DFT results

r2SCAN+rVV10 predicts that K3BiCl6 [P42/m] has a unit cell volume (Z = 2) of 578.6 Å³. r²SCAN predicts that silicon nitride imide [Cmc21] has a unit-cell volume of 240.2 Å³ and a number of formula units Z of 4. PET-OMat-S (machine-learned potential) gives Zn2Sr [Fd-3m] a unit cell volume (24 atoms) of 555.9 Å³ and a volume per atom of 23.16 Å³. r²SCAN gives K2CoFeO4 [I-4] a unit cell volume of 240.6 Å³ and a number of atoms in the cell of 16. r²SCAN predicts that La4In5Te13 [Pbam] has a conventional cell volume of 1486 Å³, a number of atoms in the cell of 44 and a volume per atom of 33.76 Å³. CHGNet 0.3.0 (machine-learned potential) gives Ir5Au [Cmmm] a conventional cell volume of 182.5 Å³ and a number of atoms in the cell of 12. EAM (force field) gives Co12Cu3Pd [P-6m2] a cell volume of 184.0 Å³ and a number of atoms in the cell of 16. DFT-LDA predicts that Ag2Au6Ga2Sb [Cm] has a volume of the conventional unit cell of 375.7 Å³ and a number of atoms in the cell of 22. r²SCAN gives MoSi62N [R3m] a volume of the unit cell (hexagonal axes) of 3802 Å³, a number of atoms in the cell of 192 and a volume per atom of 19.80 Å³. r²SCAN gives Lu3AlO6 [Cmc21] a conventional cell volume of 492.0 Å³ and a number of atoms in the cell of 40. r²SCAN predicts that RbBaCO3F [P-6m2] has a volume of the conventional unit cell of 133.6 Å³ and a number of formula units Z of 1. GGA-PBEsol predicts that BaSrTiSnO6 [F-43m] has a volume of the conventional unit cell (40 atoms) of 520.1 Å³. GGA-PBE gives beta-mercury(II) sulfide [F-43m] a volume of the unit cell (8 atoms) of 215.0 Å³. GGA-PBEsol predicts that TaW3 [Cmmm] has a unit cell volume (Z = 2) of 128.7 Å³. PET-MAD-S 1.6+D3(BJ) (machine-learned potential) gives PbHgS2 [P3m1] a volume of the conventional unit cell (Z = 1) of 121.5 Å³. r²SCAN predicts that Ti [Im-3m] has a volume of the conventional unit cell (2 atoms) of 34.46 Å³.